r²SCAN+rVV10 with HSE06 band edges run on MoSeTe/MoTeSe bilayer finished: conduction band lineup (top layer measured from the bottom layer) = 0.683 eV
r²SCAN+rVV10 with HSE06 band edges run on GaTe on HfNCl finished: conduction band lineup (top layer measured from the bottom layer) = 0.621 eV
r²SCAN+rVV10 with HSE06 band edges run on SnS2 on GeI2 finished: conduction band lineup (top layer measured from the bottom layer) = -1.302 eV